Calculated properties

r²SCAN predicts that the (0001) surface plane of Al5 Ba5 Sn1 (P-6m2) has a non-dissociative CH4 adsorption energy with the r2SCAN functional of -0.12 eV.